{"formula": "G-type La2Si2O7", "case": "(10-2)-oriented surface, top layer La, then 2 O", "xc": "r2SCAN meta-GGA", "outer atoms move out from slab middle (La) [Å]": -0.45}
{"formula": "Au4Ga3", "sg": "I4/mmm, no. 139", "case": "(101)-oriented surface, top layer Au, then Ga, Au and Ga", "xc": "r2SCAN meta-GGA", "outer atoms move out from slab middle (Au) [Å]": -1.04}
{"formula": "HfTi2N2", "sg": "Immm", "case": "(103) surface, ending in Ti over HfN2", "xc": "r2SCAN meta-GGA", "outer atoms move out from slab middle (Ti) [Å]": -0.14}
{"formula": "TaVB3", "sg": "Cmcm, no. 63", "case": "(110)-oriented surface, top layer Ta, then V", "xc": "r2SCAN meta-GGA", "outer atoms move out from slab middle (Ta) [Å]": -0.11}
{"formula": "MnAsS4", "sg": "C2/m", "case": "(100) surface, ending in 2 S over MnAs", "xc": "r2SCAN+rVV10", "outer atoms move out from slab middle (S) [Å]": 0.00}
{"formula": "RbBaTaS4", "sg": "Pnma, no. 62", "case": "(100)-oriented surface, top layer Rb, then 2 S, S, Ta and BaS", "xc": "r2SCAN+rVV10", "outer atoms move out from slab middle (Rb) [Å]": 0.07}
{"formula": "Ba2BiCu2S5", "sg": "C2/m", "case": "(001) surface, ending in half a plane of Bi over S", "xc": "r2SCAN meta-GGA", "outer atoms move out from slab middle (Bi) [Å]": -0.15}
{"formula": "ZnPtAsO6", "sg": "P-31c, no. 163", "case": "(0001)-oriented surface, top layer a half layer of Zn, then 3 O", "xc": "r2SCAN meta-GGA", "outer atoms move out from slab middle (Zn) [Å]": -1.04}
{"formula": "Ba2CaRuO6", "sg": "Fm-3m", "case": "(111) surface, ending in half a plane of Ca over Ba", "xc": "r2SCAN meta-GGA", "outer atoms move out from slab middle (Ca) [Å]": -0.18}
{"formula": "SrPd2GaAl", "sg": "P4/nmm, no. 129", "case": "(100)-oriented surface, top layer SrPd2GaAl, then SrPd2GaAl", "xc": "r2SCAN meta-GGA", "outer atoms move out from slab middle (Sr) [Å]": 0.00, "outer atoms move out from slab middle (Ga) [Å]": -0.03, "outer atoms move out from slab middle (Al) [Å]": 0.02}
{"formula": "BiMnVO5", "sg": "P-1, no. 2", "case": "(010)-oriented surface, top layer O, then V", "xc": "r2SCAN+U", "outer atoms move out from slab middle (O) [Å]": -0.24}
{"formula": "stannite Cu2CdSnSe4", "sg": "I-42m, no. 121", "case": "(001)-oriented surface, top layer a half layer of Cu, then 2 Se", "xc": "r2SCAN meta-GGA", "outer atoms move out from slab middle (Cu) [Å]": -1.20}
{"formula": "α-Zr", "sg": "P63/mmc", "case": "(0001) surface, ending in Zr over Zr", "xc": "r2SCAN meta-GGA", "outer atoms move out from slab middle (Zr) [Å]": -0.10}
{"formula": "Cu2InAlS4", "sg": "I-42m, no. 121", "case": "(102)-oriented surface, top layer S, then Cu2InAlS2", "xc": "r2SCAN meta-GGA", "outer atoms move out from slab middle (S) [Å]": -0.01}
{"formula": "PbTe3", "sg": "P4/mmm", "case": "(111) surface, ending in half a plane of PbTe over 2 Te", "xc": "r2SCAN+rVV10", "outer atoms move out from slab middle (Pb) [Å]": -0.13, "outer atoms move out from slab middle (Te) [Å]": -0.04}
{"formula": "BiNiTeO6", "sg": "P-31c, no. 163", "case": "(0001)-oriented surface, top layer a half layer of Bi, then 3 O", "xc": "r2SCAN meta-GGA", "outer atoms move out from slab middle (Bi) [Å]": -0.34}
{"formula": "FeB-type TiSi", "sg": "Pnma, no. 62", "case": "(001)-oriented surface, top layer Ti, then Si", "xc": "r2SCAN meta-GGA", "outer atoms move out from slab middle (Ti) [Å]": -0.16}
{"formula": "Ba2PtZn2", "sg": "C2/m, no. 12", "case": "(20-1)-oriented surface, top layer Zn, then Ba", "xc": "r2SCAN meta-GGA", "outer atoms move out from slab middle (Zn) [Å]": -0.15}
{"formula": "BaPd2P2", "sg": "P4/mmm", "case": "(001) surface, ending in half a plane of Ba over P", "xc": "r2SCAN meta-GGA", "outer atoms move out from slab middle (Ba) [Å]": -0.50}
{"formula": "Cs5Cd2Tl11", "sg": "Amm2, no. 38", "case": "(010)-oriented surface, top layer a half layer of Cs, then a half layer of Cs and 2 Tl", "xc": "r2SCAN meta-GGA", "outer atoms move out from slab middle (Cs) [Å]": -0.02}
{"formula": "Gd2Ni2In", "sg": "Cmmm, no. 65", "case": "(010)-oriented surface, top layer a half layer of In, then Gd", "xc": "r2SCAN meta-GGA", "outer atoms move out from slab middle (In) [Å]": -0.14}
{"formula": "CrCl2", "sg": "Pnnm, no. 58", "case": "(010)-oriented surface, top layer Cl, then Cr", "xc": "r2SCAN+U", "outer atoms move out from slab middle (Cl) [Å]": 0.03}
{"formula": "C10H12Br10S8", "sg": "P-1, no. 2", "case": "(121)-oriented surface, top layer H, then H and C3H2S4Br4", "xc": "r2SCAN+rVV10", "outer atoms move out from slab middle (H) [Å]": 0.14}
{"formula": "Na3Ca3InP4", "sg": "P63mc", "case": "(21-30) surface, ending in Na (out of NaCa) over Ca, Na (out of NaInP), P, P, NaCa, P, InP (out of NaInP), Ca (out of NaCa) and NaCa", "xc": "r2SCAN meta-GGA", "outer atoms move out from slab middle (Na) [Å]": -0.14}